Simulation summary

Calculations on pre-perovskite lead titanium oxide with GGA-PBEsol yield a cell volume (40 atoms) of 578.9 Å³.